r2SCAN meta-GGA predicts that Sr2ZnSbS5 (space group Cmc21) has an E_above_hull of 84 meV atom⁻¹, a cohesive energy of 3.83 eV per atom, a DOS at the Fermi level of 0.36 per eV per atom, a γ_band of 7.74 mJ/(mol K²), a density of 4.09 g/cm3 and a formation energy with SOC of -1.337 eV per atom.

r2SCAN meta-GGA predicts that InPd4Ni (space group No. 12) has an E_above_hull of 89 meV atom⁻¹, a cohesive energy of 4.16 eV per atom, a DOS at the Fermi level of 0.53 per eV per atom, a γ_band of 7.44 mJ/(mol K²) and a density of 11.02 g/cm3.